| Compound | Space group | Theory | Vibrational free energy at 50 K [meV per atom] | Vibrational free energy at 100 K [meV per atom] | Vibrational free energy at 200 K [meV per atom] | Vibrational free energy at 298 K [meV per atom] | Vibrational free energy at 600 K [meV per atom] | Vibrational free energy at 1000 K [meV per atom] |
|---|---|---|---|---|---|---|---|---|
| CaHf(SO4)3 | R3c | r²SCAN | 93 | 91 | 80 | 63 | -19 | -180 |
| Ti3Sn | Cmcm | r²SCAN | 33 | 30 | 14 | -13 | -138 | -364 |
| Sr2Fe2OSe2F2 | I4/mmm | r²SCAN | 34 | 31 | 13 | -15 | -143 | -372 |
| LaCrS3 | Pnma | r²SCAN | 39 | 37 | 23 | -1 | -117 | -329 |
| Ba2RuO2Se2 | C2/m | r²SCAN | 37 | 32 | 13 | -16 | -148 | -381 |
| NaCa2Al2(PO4)2(OH)F4·2H2O | P2_1/m | r²SCAN | 125 | 124 | 118 | 107 | 42 | -92 |
| SrTaF7 | P2_1/m | r²SCAN | 53 | 51 | 37 | 16 | -89 | -285 |
| BaCaMgSbP | Cmc2_1 | r2SCAN+rVV10 | 29 | 24 | 3 | -29 | -169 | -416 |